Computed values

Crystal & Symmetry & Case & Functional & Remark & Calculated band gap [eV] & lab value \\
\hline
Ca$_{2}$RhPd$_{3}$Ga$_{4}$ intermetallic & No. 115 & - & DFT (r2SCAN) & - & 0.0 & - \\
ScAs & - & (001) film, about 14 Å thick, with Ti for the outermost Sc & r²SCAN+SOC & - & 0.0 & - \\
LuAuGe (lutetium gold germanide) & No. 186 & ε_[1$\bar{1}$00] = +1%, uniaxial & hybrid DFT (HSE06) & - & 0.0 & - \\
PdI2Br & Pmmn & - & hybrid DFT (HSE06) & - & 0.0 & - \\
AmSiF$_{7}$ & No. 4 & - & DFT (r2SCAN) & - & 0.8 & - \\
K$_{2}$YIO$_{6}$ & No. 225 & - & hybrid DFT (HSE06) & - & 4.2 & - \\
Ga$_{2}$AlN$_{2}$Sb & No. 8 & - & HISS+SOC & - & 0.0 & - \\
YCI & No. 12 & - & hybrid DFT (HSE06) & - & 0.0 & band gap 0 eV (a metal, no gap) \\
ordered WSe$_{1.25}$Te$_{0.75}$ & No. 8 & ε_[010] = +2.4%, uniaxial & rev-vdW-DF2 & - & 0.8 & - \\
bcc Nb & - & (001)-plane biaxial strain: -2% & hybrid DFT (HSE06) & - & 0.0 & unstrained Nb (Im-3m): band gap 0 eV (a metal, no gap) \\
KTl$_{2}$TbBr$_{6}$ (potassium thallium terbium bromide) & No. 146 & - & hybrid DFT (HSE06) & 4f levels left out & 4.9 & - \\
SrSc$_{7}$In$_{7}$HfF$_{48}$ & No. 1 & - & r²SCAN0 & - & 9.3 & - \\
ordered Na$_{2}$S$_{0.5}$Se$_{0.5}$ & No. 123 & - & DFT-PBEsol & - & 2.1 & - \\
UCo$_{4}$Sn intermetallic & No. 216 & ε_[111] = +0.5%, uniaxial & hybrid DFT (HSE06) & - & 0.0 & - \\
CaAuAl & P4/nmm & - & hybrid DFT (HSE06) & - & 0.0 & - \\
Na$_{2}$UO$_{4}$ (sodium uranium oxide) & No. 55 & +4.5% [100]/[010] shear strain & DD-RSH-CAM & - & 6.0 & - \\
Zr3O4 & Fmmm & - & hybrid DFT (HSE06) & - & 0.0 & - \\
Bi$_{4}$Mn$_{3}$ScO$_{12}$ (bismuth manganese scandium oxide) & No. 5 & - & hybrid DFT (HSE06) & - & 2.2 & - \\
B-type Y$_{2}$O$_{3}$ & - & - & LDA (VWN) & - & 3.9 & Y2O3 (cubic, Ia-3): band gap 5.6 eV \\
BaCuGaSi$_{2}$ (barium copper gallium silicide) & No. 119 & - & MS-B86bl & - & 0.0 & - \\
K$_{2}$SnMg$_{2}$Te$_{4}$ (potassium tin magnesium telluride) & No. 12 & in the Tl$_{2}$SnMg$_{2}$Te$_{4}$ lattice & DFT (LDA) & - & 1.0 & - \\
Mg$_{5}$Rh$_{4}$Ga$_{2}$ intermetallic & No. 2 & (001) facet, 22.4 Å thin film & HISS & - & 0.0 & - \\
La$_{2}$Sn$_{2}$O$_{7}$ pyrochlore & - & - & hybrid DFT (HSE06) & - & 4.4 & optical gap 3.93 eV (cubic, hydrothermal powder, 13 nm crystallites, from absorption edge, UV-vis diffuse reflectance) \\
SrAg$_{4}$Zn intermetallic & No. 187 & (0001)-plane biaxial strain: +1% & hybrid DFT (HSE06) & - & 0.0 & - \\